monoclinic Au4Sn2Sb [P21/m, monoclinic], 119Sn Mössbauer resonance by r2SCAN => mean isomer shift δ with respect to CaSnO3 or SnO2 2.49 mm/s
rhombohedral La3BiSn4O14 [R-3m, rhombohedral], 119Sn Mössbauer resonance by r2SCAN => mean isomer shift δ with respect to CaSnO3 or SnO2 0.13 mm/s